Calculated properties

LaZn2As2 (P-3m1, No. 164) by SevenNet-0 (machine-learned potential) => conventional cell volume 111.4 Å³, number of formula units Z 1
Ti4ZnGa11 (P4mm, No. 99) by r2SCAN => conventional cell volume (Z = 1) 244.8 Å³
TaNbTe8 (P422) by PBE => conventional cell volume 305.6 Å³, number of atoms in the cell 10
ZrZnIn (C2/m, No. 12) by r2SCAN => conventional cell volume (12 atoms) 235.0 Å³